Compound	Space group	Method	Lowest optical phonon at the zone centre (negative if imaginary) [cm⁻¹]
CdCsLiS$_{2}$	I$\bar{4}$m2, tetragonal	PET-OMat-S (machine-learned potential)	42.30
C$_{13}$H$_{6}$F$_{4}$O$_{4}$Se	P2$_{1}$2$_{1}$2$_{1}$, orthorhombic	r²SCAN+D3(BJ)	11.80